Compound & Symmetry & Functional & Result \\
\hline
Ti$_{2}$SSe$_{3}$ & P3m1 & PBE+D3(BJ) & volume of the conventional unit cell 122.5 Å³; number of formula units Z 1; volume per atom 20.42 Å³ \\
In$_{2}$Te$_{3}$ & Imm2 & DFT-r2SCAN & volume of the conventional unit cell 373.5 Å³; number of formula units Z 2 \\
h-BN & - & DFT (LDA) & volume of the conventional unit cell (Z = 2) 34.62 Å³ \\
MgCd$_{4}$Se$_{5}$ & Cm & PET-OMAD-S (machine-learned potential) & volume of the conventional unit cell 554.9 Å³; number of atoms in the cell 20 \\